First-principles data

1. LiFe$_{2}$IO$_{6}$ (space group R3, rhombohedral): MVS net moment per formula unit 0.00 μB
2. MgVO$_{3}$ (space group Cmcm, orthorhombic): revTPSS (remark: other calculations of this phase find no net moment) total magnetic moment 1.0 μB/formula unit